First-principles data

crystal & space group & functional & result \\
\hline
orthorhombic Li$_{2}$DyVO$_{4}$ & Cmmm, No. 65 & DFT (r2SCAN) & unit cell volume (16 atoms) 159.7 Å³; volume per atom 9.980 Å³ \\
rhombohedral Li$_{2}$F$_{3}$ & R$\bar{3}$c, No. 167 & SevenNet-l3i5 (machine-learned potential) & unit cell volume (hexagonal axes, Z = 6) 295.8 Å³; volume per atom 9.860 Å³ \\